First-principles data

Ca1 F6 Re1 in R-3m, #166 / TM / cell volume (hexagonal axes) 300.7 Å³ / number of atoms in the cell 24
Mg2STe in R3m / RPBE / unit cell volume (hexagonal axes) 358.1 Å³ / number of atoms in the cell 12
AgCdInS3 in Cm / PET-OMat-S (machine-learned potential) / unit-cell volume 307.0 Å³ / number of atoms in the cell 12
LuMoO4I in C2/m / DFT (r2SCAN) / unit cell volume (Z = 4) 525.8 Å³
NbWTiC3 in P3m1 / DFT (r2SCAN) / cell volume 79.91 Å³ / number of formula units Z 1
TlGaOSe in Pmm2 / DFT-PBEsol / volume of the conventional unit cell 88.55 Å³ / number of atoms in the cell 4
Ge1 Si2 Sn1 in R3m, #160 / DFT-PBEsol / unit-cell volume (hexagonal axes, 12 atoms) 289.9 Å³
BaMgCu2 in R3m / DFT-PBEsol / unit-cell volume (hexagonal axes, Z = 3) 292.3 Å³
Al1 C1 La2 Sr1 in P4/mmm, #123 / optB86b-vdW / cell volume (5 atoms) 141.0 Å³
Ca2CrO4 in I4/mmm / PET-OMat-S (machine-learned potential) / volume of the conventional unit cell 170.2 Å³ / number of atoms in the cell 14 / volume per atom 12.16 Å³
AgBiO2 in C2/m / r²SCAN+D4 / volume of the unit cell 290.0 Å³ / number of formula units Z 4
V6 W1 Y1 in P21/m, #11 / DFT (r2SCAN) / volume of the unit cell (Z = 10) 1287 Å³ / volume per atom 16.09 Å³
As2 Au2 Bi1 Pd2 Sb1 Sr2 in Imma, #74 / hybrid DFT (HSE06) / volume of the conventional unit cell (40 atoms) 936.2 Å³ / volume per atom 23.40 Å³
Ag1 Sc1 Se3 Sr1 in Cmcm, #63 / r²SCAN+rVV10 / volume of the unit cell (24 atoms) 568.8 Å³
TaNbSe5 in P4/nmm / DFT (LDA) / cell volume V (14 atoms) 392.0 Å³
C3 Ta2 V1 in Immm, #71 / DFT (LDA) / conventional cell volume (Z = 2) 121.5 Å³ / volume per atom 10.12 Å³
GeC2O6 in C222 / DFT-PBEsol / cell volume V 188.8 Å³ / number of atoms in the cell 18
Cl1 H2 O2 P1 in P1, #1 / r²SCAN+D4 / cell volume V (12 atoms) 181.3 Å³
C1 Ca2 Fe2 Ge2 in C2/m, #12 / hybrid DFT (HSE06) / unit cell volume (Z = 2) 230.1 Å³
cubic CaTiO3 in Pm-3m / DFT-PBEsol / cell volume (5 atoms) 56.82 Å³
Al2 Be3 F14 Na2 in P21, #4 / r²SCAN+rVV10 / cell volume 533.4 Å³ / number of atoms in the cell 42 / volume per atom 12.70 Å³
C2H6N4O4PRb in Fdd2, #43 / r²SCAN+rVV10 / conventional cell volume 1472 Å³ / number of atoms in the cell 144
Hg4 Mg1 O5 in I4/m, #87 / SevenNet-l3i5 (machine-learned potential) / unit cell volume 289.4 Å³ / number of formula units Z 2
9R Li / DFT (LDA) / unit cell volume (hexagonal axes) 169.7 Å³ / number of atoms in the cell 9 / volume per atom 18.85 Å³
Co2Cu in P-3m1 / PET-OMat-S (machine-learned potential) / unit cell volume 33.51 Å³ / number of formula units Z 1 / volume per atom 11.17 Å³
Ge3 Mn1 Sc3 in Pnma, #62 / DFT-PBE / volume of the conventional unit cell (Z = 4) 511.3 Å³ / volume per atom 18.26 Å³
Cd1 Se1 Te4 Zn4 in Imm2, #44 / DFT (LDA) / conventional cell volume 541.2 Å³ / number of formula units Z 2 / volume per atom 27.06 Å³
delafossite CuAlO2 in R-3m / HSE06+D3 / cell volume (hexagonal axes, 12 atoms) 116.2 Å³ / volume per atom 9.680 Å³
As2 B1 In1 in R3m, #160 / PET-MAD-S 1.6 (machine-learned potential) / unit cell volume (hexagonal axes) 245.8 Å³ / number of atoms in the cell 12
RbTh2PdAs3 in P-6m2 / r²SCAN+rVV10 / unit cell volume (7 atoms) 197.2 Å³
BC8 Sn / GFN1-xTB (tight binding) / volume of the conventional unit cell (16 atoms) 479.6 Å³ / volume per atom 29.97 Å³
Ca3 Fe1 Ge3 Mn2 in Pmmn, #59 / DFT (r2SCAN) / volume of the conventional unit cell (18 atoms) 376.7 Å³